Computed values

- NaCl-type CdTe: PET-OMAD-S (machine-learned potential) unit cell volume 215.3 Å³, number of formula units Z 4
- BiInTa$_{2}$O$_{8}$ in P-1: r²SCAN unit cell volume (Z = 2) 306.0 Å³
- Nb$_{3}$Be$_{3}$B in Imm2: r²SCAN unit cell volume 167.0 Å³, number of atoms in the cell 14, volume per atom 11.93 Å³
- Li5Cr2N5 in P-1: r²SCAN unit cell volume 235.0 Å³, number of formula units Z 2, volume per atom 9.790 Å³
- GeSi$_{2}$N$_{4}$ in P2$_{1}$/m: PBEsol unit cell volume (14 atoms) 155.2 Å³, volume per atom 11.09 Å³
- Si$_{3}$GeC$_{6}$ in Cm: HSE06 unit cell volume 200.2 Å³, number of formula units Z 2
- antiperovskite Ti$_{3}$AlC: PET-OMAD-S (machine-learned potential) unit cell volume 70.97 Å³, number of formula units Z 1
- FeCo$_{3}$Ni$_{2}$ in P-62m: r²SCAN unit cell volume (Z = 1) 64.56 Å³, volume per atom 10.76 Å³
- Pb$_{2}$ZnTe$_{3}$ in I4/mmm: PET-MAD-S 1.6 (machine-learned potential) unit cell volume 382.5 Å³, number of formula units Z 2
- Ti2Nb2W2Zn in I4/mmm: r²SCAN unit cell volume 229.2 Å³, number of formula units Z 2
- Al$_{6}$As$_{2}$PSb$_{3}$ in Cm: optB88-vdW unit cell volume (24 atoms) 630.9 Å³
- Sc$_{2}$InSe in P4/nmm: r2SCAN+rVV10 unit cell volume 176.4 Å³, number of formula units Z 2
- Sr$_{4}$V$_{2}$O$_{4}$(Se$_{2}$O$_{5}$)(SeO$_{3}$)$_{4}$ in Fdd2: revTPSS unit cell volume (Z = 8) 4071 Å³
- Hf6ZrC7 in R-3m: SevenNet-0 (machine-learned potential) unit cell volume (hexagonal axes) 531.6 Å³, number of atoms in the cell 42
- Li2LuYO4 in I-4m2: PBE0 unit cell volume (Z = 2) 197.8 Å³, volume per atom 12.36 Å³
- ScTiNi in Pnma: r2SCAN+rVV10 unit cell volume (Z = 4) 198.9 Å³
- ZnLa5S8 in I-4: r²SCAN unit cell volume 665.9 Å³, number of atoms in the cell 28
- SnGeSi$_{6}$ in P-42m: LDA unit cell volume (8 atoms) 172.2 Å³
- HfSi3C4 in P3m1: PBE unit cell volume (Z = 1) 94.54 Å³
- CaNbIr2Zn in F222: MACE-MPA-0 (machine-learned potential) unit cell volume 388.2 Å³, number of atoms in the cell 20
- ZnSn2Sb2 in C2: HSE06+D3 unit cell volume 1847 Å³, number of formula units Z 12
- KPt$_{3}$In in P6$_{3}$/mmc: r²SCAN unit cell volume 587.0 Å³, number of formula units Z 4
- Ni3In in I4/mmm: MS-PBEl unit cell volume (8 atoms) 100.7 Å³
- hcp Y: PET-OMAD-S (machine-learned potential) unit cell volume 62.66 Å³, number of atoms in the cell 2, volume per atom 31.33 Å³
- Cs$_{2}$RbSn$_{3}$I$_{9}$ in P-3m1: PBE unit cell volume (Z = 1) 741.6 Å³, volume per atom 49.44 Å³
- La$_{2}$NiAu$_{3}$Ge$_{4}$ in P-4m2: r²SCAN unit cell volume (Z = 1) 202.0 Å³, volume per atom 20.20 Å³
- ZrVCu2Pb4 in P4mm: PET-OMat-S (machine-learned potential) unit cell volume 173.6 Å³, number of formula units Z 1, volume per atom 21.70 Å³
- NaFeSn$_{3}$O$_{8}$ in Cm: PBE+U unit cell volume (26 atoms) 359.8 Å³, volume per atom 13.84 Å³
- SrPtSn in Pnma: r2SCAN+rVV10 unit cell volume (12 atoms) 289.0 Å³, volume per atom 24.08 Å³
- CsRbAgInCl$_{6}$ in F-43m: LDA unit cell volume 1046 Å³, number of formula units Z 4
- In$_{2}$Al$_{4}$N$_{5}$Sb in P3m1: PET-OMAD-S (machine-learned potential) unit cell volume (12 atoms) 172.3 Å³
- Pd3Hg in I4/mmm: HSE12s unit cell volume (8 atoms) 129.3 Å³, volume per atom 16.16 Å³